First-principles data

compound  symmetry  case  theory  remark  result
KBPO4F  Cc  T/K = 300  r2SCAN  -  frequency at 50% cumulative lattice thermal conductivity for 100 nm grains 213 cm^-1; frequency at 90% cumulative lattice thermal conductivity for 100 nm grains 562 cm^-1
half-Heusler TaRuSb(110) on a pyrochlore Gd2Ti2O7(110) substrate  -  -  r2SCAN+rVV10  -  work of separation (WoS) 1.19 J m-2; shortest interatomic distance across the interface 1.96 Å; interfacial dipole shift 1.51 eV
InTaO4  F-43m  -  PBEsol  -  lowest zone-center optical phonon frequency (negative if imaginary) 19.90 cm^-1
C19H12CoN4O4  Cc  -  r2SCAN+rVV10  -  magnetization 0.088 T
Hf6AgSb2  -  thin (10-10)-oriented layer, approximately 13 Å thick, indexed in the ordered unit cell, with Zr on the outermost Hf sites  HSEsol  -  workfunction 4.0 eV
rock salt-structured SrO(001) with a Ti(0001) overlayer  -  -  r2SCAN+rVV10  this method failed a lab check: a work of adhesion's change between two substrates  interfacial cleavage energy 1.63 J m-2; adhesion energy W_ad (capped at twice the metal's surface energy) 1.63 J m-2; equilibrium wetting angle θ_eq 109 °
InSbS4  P2/m  -  r2SCAN+rVV10  -  closest Sb–S contact distance 2.50 Å; closest In–S contact distance 2.61 Å
Ag2Al2Se3S  C2  V_Se, position 2a, x/a = 0, y/b = 0.71, z/c = 0  HSE06  -  (2+/0) transition level above the valence band 0.97 eV; (2+/0) transition level below the conduction band 1.53 eV; (0/-) acceptor level above the valence band 2.10 eV; (0/-) acceptor level below the conduction band 0.40 eV
tetragonal AlGaAs2(100) [zincblende (110)] on a SiO2(100) [P41212] substrate  -  -  r2SCAN+rVV10  -  shortest interatomic distance across the interface 1.73 Å
Zr2OSe3  R-3m  -  r2SCAN+rVV10  -  mass density 5.55 g/cc; signed distance to the hull of all other phases (positive above) 34 meV per atom; cohesive energy per atom 5.91 eV/atom
MgNiSi2O6  C2/c  T/K = 600  r2SCAN+U  -  frequency at 50% cumulative lattice thermal conductivity for 100 nm grains 121 cm^-1; frequency at 90% cumulative lattice thermal conductivity for 100 nm grains 382 cm^-1
Ba3LaCd4  P4/mmm  -  r2SCAN  -  La-site V_zz 8.24 ×10²¹ V/m²; η of the EFG at La 0.00; La quadrupolar coupling magnitude 41.1 MHz; highest pure quadrupole resonance frequency of lanthanum 8.80 MHz
Hf2Ge  I4/mcm  -  r2SCAN  -  ω_p 3.8 eV; r.m.s. band velocity at the Fermi level 0.50 ×10⁶ m/s; logarithmic average phonon frequency ω_log 14 meV; root-mean-square phonon energy ħω_2 weighted by electron–phonon coupling 16 meV; product λ⟨ω²⟩ of electron-phonon coupling strength and mean-square phonon energy 79 meV²; phonon energy at 50% of the integrated e-ph coupling strength λ 13 meV
BaMnF5  P212121  T/K = 300  r2SCAN+U  -  a-axis lattice thermal conductivity of a single 100 nm grain 0.87 W/m·K; intragranular κ_lat along the b axis (grain size 100 nm) 0.95 W/m·K; lattice thermal conductivity along the c axis within a single 100 nm grain 0.97 W/m·K
zinc tantalate  P321  -  r2SCAN  signs depend on the cell's orientation  piezoelectric strain coefficient d11 0.8 pC/N; piezoelectric strain coefficient d14 5.3 pC/N
SrGa2As2  P2/m  -  r2SCAN with spin–orbit coupling  The undoped crystal's own electrons and holes change the coefficient by 10 μV/K or more up to 10¹⁹ per cm³ at 900 K, and the second set's often at heavier doping and lower temperature too. Those values hang on the gap, and on giving electrons and holes the same relaxation time. r2SCAN usually makes a gap too narrow. HSE06 gives these bands a gap of 0.83 eV  undoped σ/τ along the least conducting axis at 300 K 5.4e-06 ×10¹⁸ per Ω m s; undoped σ/τ along the least conducting axis at 600 K 0.0038 ×10¹⁸ per Ω m s; undoped σ/τ along the least conducting axis at 900 K 0.044 ×10¹⁸ per Ω m s